First-principles data

We ran r2SCAN+U on Ti5Cr5La8Ca2O30 (space group P-1) and found that its unit cell volume is 595.0 Å³ and its number of formula units Z is 1.

When Ni2PdIrGe2 (space group P4mm) is calculated with HSE06, the unit cell volume (6 atoms) is 78.66 Å³.